Calculated properties

Compound	Space group	System	Theory	Average U value from linear response theory [eV]	Average intersite interaction V with the ligands from linear-response theory [eV]	d-state share of the valence band edge calculated with PBEsol+U+V [%]
Br3CsMn	Pm-3m	element: Mn	PBEsol+U+V	5.43	0.26	3
Cl4CrSr	I4/mcm	element: Cr	PBEsol+U+V	5.88	0.45	6